Computed values

Crystal; Symmetry; Case; Method; Average bond length from Ga to its 12 closest atoms [angstrom]; Average bond length from Al to its 12 closest atoms [angstrom]
HfFeIr2Co2AlGa; Pm; 2/2 SL; PBEsol; 2.731; 2.726